Sm₂Hf₂O₇ (space group Fd3̄m, No. 227); r2SCAN; self-trapped electron level depth 2.30 eV; energy gain on self-trapping of an excess electron 0.75 eV
Y₃O₄Br (space group Cmcm, No. 63); r2SCAN; self-trapped electron level depth 1.09 eV; energy gain on self-trapping of an excess electron 0.15 eV; Y-centered electron polaron level depth 1.09 eV